Calculated properties

1. Sr2AsF [R-3m]: HSE06 unit-cell volume (hexagonal axes, Z = 3) 316.3 Å³, volume per atom 26.36 Å³
2. Ba2CaTeO6 [Fm-3m]: PET-OMat-S+D3(BJ) (machine-learned potential) unit-cell volume 601.8 Å³, number of formula units Z 4
3. barium tin nitride Ba3SnN [P21/c]: r²SCANh volume of the conventional unit cell 676.4 Å³, number of formula units Z 4
4. sigma-Ta2Al [P42/mnm]: revPBE+D3 unit cell volume (Z = 10) 494.4 Å³
5. Sn2CdTeS2 [Cmcm]: LDA unit cell volume 593.7 Å³, number of formula units Z 4, volume per atom 24.74 Å³
6. perovskite RbCaH3: r²SCAN unit cell volume (Z = 1) 92.05 Å³
7. Fe2OSe [R-3m]: PET-OMat-S (machine-learned potential) (remark: not the ground state) volume of the conventional unit cell (hexagonal axes, Z = 3) 176.4 Å³
8. Cd2Sb2AsI [C2/c]: r²SCAN+rVV10 volume of the conventional unit cell (24 atoms) 732.5 Å³